## Cu2CdGeTe4 [I-4, no. 82], -4.5% biaxial strain in (001), no Poisson relaxation
HSE06 results
calculated minimum vertical band gap: 0.696 eV

## KHClI [Pm, no. 6]
DD-r²SCANH results
calculated minimum vertical band gap: 6.899 eV

## Mg3Zr4N7 [I4/mmm, no. 139]
r²SCAN+rVV10, for its lowest face results
specific surface energy: 1.28 J m-2
work function: 2.62 eV

## Ag2ZrTeO6 [R-3, no. 148]
r2SCAN results
magnetization M: 0.00 μB/atom

## Nb6VGa [Pm-3]
r2SCAN results
elastic constant C11: 284 GPa
elastic constant C12: 116 GPa
elastic constant C44: 62.2 GPa

## ordered InAs0.25Sb0.75 [Pmm2, no. 25]
r2SCAN results
lowest Γ-point phonon frequency excluding acoustic modes (imaginary reported as negative): 39.98 cm-1

## LaCrO3 [R-3c]
r²SCAN+U results
phonon free energy at 50 K: 63 meV/atom
phonon free energy at 100 K: 61 meV/atom
phonon free energy at 200 K: 51 meV/atom
phonon free energy at 298 K: 34 meV/atom
phonon free energy at 600 K: -55 meV/atom
phonon free energy at 1000 K: -230 meV/atom

## Cd2MgS3 [P63mc, no. 186]
GW (G₀W₀@r²SCAN) results
calculated minimum vertical band gap: 2.956 eV

## orthorhombic vanadium(V) oxide [Pmmn, no. 59], selenium incorporated on the oxygen sublattice (1-fold site), substituted fraction x = 1/20
HSE06 results
remark: doubtful: it includes the strain energy of another functional's geometry
substitution energy: 2.94 eV

## CaSc2Pt2 [I4/mmm]
r2SCAN results
magnitude of CQ(Sc): 9.51 MHz
max. NQR freq. (Sc): 2.04 MHz

## Pd5Mg [P-62m, no. 189]
PBEsol results
e-ph resistivity at room temperature (I ∥ ab): 18.13 μΩ-cm
300 K lattice-scattering resistivity along c: 24.87 μΩ-cm
λep: 0.230
electron mean free path at room temperature: 8.023 nm

## K2Cu2CrTe4 [C2/m, no. 12]
r²SCAN+rVV10 results
magnitude of CQ(Cu): 13.0 MHz
max. NQR freq. (Cu): 7.50 MHz
principal component of the electric field gradient at the chromium site: 1.26 ×10²¹ V/m²
asymmetry parameter η of the Cr EFG tensor: 0.30
magnitude of CQ(Cr): 4.58 MHz
max. NQR freq. (Cr): 2.32 MHz

## BaMoPO6 [P312, no. 149]
vdW-DF-cx results
maximum local spin moment: 0.716 μB

## CsLiPaSe3 [Cmcm, no. 63]
r²SCAN+rVV10 results
largest spin magnetic moment in an atom-centered sphere: 0.99 μB

## Ca4PuSe5 [I4/mmm, no. 139]
HSE06 results
calculated band gap: 0.00 eV

## La2InTe [Cmcm, no. 63]
r2SCAN results
Λ at κ_cum/κL = 0.5 (r2SCAN phonon BTE, 300 K): 29.2 nm
4ph scattering rate Γ_4ph normalised by the total rate for heat-carrying modes at room temperature (BTE with r2SCAN force constants): 14.7 %